DFT results

PBEsol gives Mg2 Pd2 Sc1 in C2/m a unit-cell volume of 172.6 Å³ and a number of formula units Z of 2.

PBEsol gives Cd1 Se1 Te3 Zn3 in P4/mmm a cell volume V (8 atoms) of 182.2 Å³.

r2SCAN gives Au1 Ni1 Se2 in P21/m a cell volume V of 163.8 Å³ and a number of formula units Z of 2.

HSE06 gives Ag1 Ba1 Se3 Y1 in Cmcm a unit cell volume (Z = 4) of 652.3 Å³ and a volume per atom of 27.18 Å³.

r2SCAN predicts that Nb1 O6 Rb2 Ta1 in Pmm2 has a unit-cell volume (10 atoms) of 162.2 Å³.

SG4 gives Mo4 Nb3 Ta1 in P2/m a unit cell volume (8 atoms) of 130.5 Å³.

PBE predicts that B2 C1 Zr2 in R-3m has a conventional cell volume (hexagonal axes, Z = 3) of 171.0 Å³.

MS0 predicts that Mo3 N2 in R-3m has a volume of the conventional unit cell (hexagonal axes) of 167.6 Å³ and a number of formula units Z of 3.

EAM (force field) predicts that hcp Pt in P63/mmc (remark: doubtful: it relaxed to a cell whose proportions differ from the given one's by over 8%) has a unit cell volume of 30.81 Å³ and a number of atoms in the cell of 2.

r2SCAN gives C1 Cr1 Fe2 Sn1 in P4/mmm (remark: doubtful) a unit cell volume (5 atoms) of 61.84 Å³.

r2SCAN+U gives Ac2 O9 Ti3 in P4/mmm a cell volume V of 183.8 Å³ and a number of atoms in the cell of 14.

r2SCAN+rVV10 gives F5 K1 O1 Te1 in P1 a volume of the conventional unit cell (8 atoms) of 115.4 Å³.

r2SCAN gives chalcopyrite MgSiAs2 a volume of the conventional unit cell (Z = 4) of 374.1 Å³.

r2SCAN+SOC gives Cu2 In2 Pd2 Ti1 Zr1 in P-4m2 a volume of the unit cell (8 atoms) of 131.3 Å³.

GFN1-xTB (tight binding) gives Al1 Ga2 In2 N5 in C222 a unit cell volume (40 atoms) of 574.4 Å³ and a volume per atom of 14.36 Å³.

HSE06 predicts that Co3 Ge2 Ru3 Si1 in P-62m (remark: doubtful: it relaxed to a cell whose proportions differ from the given one's by over 8%) has a unit-cell volume (9 atoms) of 121.3 Å³.